DFT results

With r²SCAN, we obtain for tetragonal AlCs$_{2}$H$_{5}$ [I4mm] a cell volume of 998.9 Å³ and a number of formula units Z of 6.
With r2SCAN+U, we obtain for β-manganese pyrovanadate a cell volume (Z = 2) of 279.6 Å³.
Calculations on rhombohedral Y$_{4}$SeO$_{2}$ [R-3m] with SG4 yield a cell volume (hexagonal axes, 21 atoms) of 397.3 Å³.
Calculations on KAlSnO4 [I-4] with GGA-PBEsol yield a cell volume of 246.5 Å³ and a number of atoms in the cell of 14.
Calculations on cubic GaMn$_{3}$ [Fm-3m] with GGA-PBEsol (remark: not the ground state) yield a cell volume (16 atoms) of 180.3 Å³.
Calculations on orthorhombic Fe$_{4}$PrSi$_{2}$ [Pnma] with GGA-PBE yield a cell volume of 423.9 Å³ and a number of atoms in the cell of 28.
Calculations on cubic La$_{3}$CTe [Pm-3m] with r2SCAN+rVV10 yield a cell volume of 136.4 Å³ and a number of formula units Z of 1.
With HSE, we obtain for tetragonal Mo$_{2}$VB$_{2}$ [P4/mbm] a cell volume of 106.3 Å³ and a number of atoms in the cell of 10.
With r2SCAN+D4, we obtain for tetragonal NbTiCl [P4/nmm] a cell volume (Z = 2) of 109.3 Å³.
With r2SCAN+SOC, we obtain for rhombohedral Rh$_{3}$Sc$_{2}$Ge [R-3m] a cell volume (hexagonal axes, Z = 3) of 291.1 Å³.
Calculations on zincblende indium nitride with PET-MAD-S 1.6 (machine-learned potential) yield a cell volume (8 atoms) of 124.8 Å³.
With GGA-PBEsol, we obtain for orthorhombic IrTiHf [Imma] a cell volume of 201.4 Å³ and a number of atoms in the cell of 12.
With r²SCAN, we obtain for rock-salt HfN [Fm-3m] a cell volume (Z = 4) of 91.81 Å³.
With PET-OMAD-S (machine-learned potential), we obtain for Cs2AgSbCl6 double perovskite [Fm-3m] a cell volume of 1182 Å³ and a number of atoms in the cell of 40.
With r²SCAN, we obtain for orthorhombic AuAg$_{3}$Ca$_{4}$P$_{4}$ [Imm2] a cell volume (Z = 2) of 499.9 Å³.
With r²SCAN, we obtain for triclinic Zr$_{2}$SiO$_{6}$ [P-1] a cell volume of 812.2 Å³ and a number of formula units Z of 8.
Calculations on tetragonal Nb$_{2}$CaSrO$_{6}$ [P4/mmm] with r²SCAN yield a cell volume of 129.7 Å³, a number of formula units Z of 1 and a volume per atom of 12.97 Å³.
With MS-PBEl, we obtain for Zr6C [P-31m] a cell volume of 148.5 Å³ and a number of formula units Z of 1.
With PET-MAD-S 1.6 (machine-learned potential), we obtain for trigonal ordered Cd$_{0.5}$Hg$_{0.5}$Se [P3m1] a cell volume (4 atoms) of 117.4 Å³.
With HSE12s, we obtain for tetragonal Al$_{2}$ZnTa [I4/mmm] a cell volume of 126.1 Å³ and a number of formula units Z of 2.
Calculations on monoclinic MoTaSr$_{2}$O$_{6}$ [P2$_{1}$/c] with r²SCAN yield a cell volume (Z = 2) of 260.4 Å³.
With HSE, we obtain for rhombohedral B$_{12}$O$_{15}$N$_{2}$ [R32] a cell volume (hexagonal axes, Z = 3) of 1238 Å³ and a volume per atom of 14.23 Å³.
Calculations on cubic zinc oxide (ZnO) [F-43m] with PBE+D3(BJ) yield a cell volume of 96.43 Å³ and a number of formula units Z of 4.
With r²SCAN, we obtain for Ag3Cd2BiO6 [C2/m] a cell volume of 376.7 Å³ and a number of formula units Z of 2.